When OsAl2 (space group No. 139) (+0.5% biaxial strain parallel to (110)) is calculated with DFT-PBEsol, the strain normal to the (110) plane is -0.244 %. When rutile OsO2 (-3% biaxial strain parallel to (110)) is calculated with DFT-PBEsol, the strain normal to the (110) plane is 1.640 %. When TiSiC2 (space group P-4m2) (+1% biaxial strain in the (110) plane) is calculated with DFT-PBEsol, the strain normal to the (110) plane is -1.451 %.